Calculated properties

GaAl2As3 (space group Imm2) / GFN1-xTB (tight binding) / volume of the conventional unit cell: 269.2 Å³ / number of formula units Z: 2
Ba2TiSe4 (space group Pnma) / r2SCAN+rVV10 / volume of the conventional unit cell: 854.8 Å³ / number of atoms in the cell: 28
tetragonal As2 Sc1 Zr1 (space group P4/mmm) / r2SCAN / volume of the conventional unit cell: 81.36 Å³ / number of formula units Z: 1
L21 MnCu2Al / PBEsol / volume of the conventional unit cell (16 atoms): 199.5 Å³ / volume per atom: 12.47 Å³
tetragonal O9 Pb3 Ti2 Zr1 (space group P4/mmm) / LDA / volume of the conventional unit cell (Z = 1): 188.0 Å³ / volume per atom: 12.53 Å³
tetragonal Pb1 Pr2 Se4 (space group I-42d) / r2SCAN+rVV10 / volume of the conventional unit cell: 738.6 Å³ / number of atoms in the cell: 28
rhombohedral Ga1 In1 P2 (space group R-3m) / PBEsol / volume of the conventional unit cell (hexagonal axes): 220.3 Å³ / number of formula units Z: 3 / volume per atom: 18.36 Å³
cubic elemental tantalum (Ta) (space group Im-3m) / PBE / volume of the conventional unit cell: 36.61 Å³ / number of atoms in the cell: 2
orthorhombic Ba1 O3 Y1 (space group Imma) / r2SCAN / volume of the conventional unit cell (20 atoms): 335.9 Å³ / volume per atom: 16.80 Å³
monoclinic Co1 Ga8 Ni3 Sc4 (space group Cm) / HSE06 / volume of the conventional unit cell (Z = 2): 492.8 Å³ / volume per atom: 15.40 Å³
rhombohedral Al2 Cu1 Ga2 Ni5 (space group R-3m) / r2SCAN / volume of the conventional unit cell (hexagonal axes, Z = 3): 348.6 Å³
tetragonal Fe3 Mn1 N1 (space group P4/mmm) / SevenNet-l3i5 (machine-learned potential) / volume of the conventional unit cell (Z = 1): 52.25 Å³
tetragonal Ge2 Pb1 Si5 (space group I-42m) / PET-OMAD-S (machine-learned potential) / volume of the conventional unit cell: 361.7 Å³ / number of formula units Z: 2
tetragonal Se1 Sn2 Te1 (space group P4/mmm) / PET-OMAD-S (machine-learned potential) / volume of the conventional unit cell: 115.4 Å³ / number of formula units Z: 1 / volume per atom: 28.84 Å³
cubic K1 P1 Sr1 (space group F-43m) / r2SCAN / volume of the conventional unit cell: 406.9 Å³ / number of formula units Z: 4
inverse perovskite Sr3NSb / r2SCAN / volume of the conventional unit cell (5 atoms): 140.2 Å³ / volume per atom: 28.03 Å³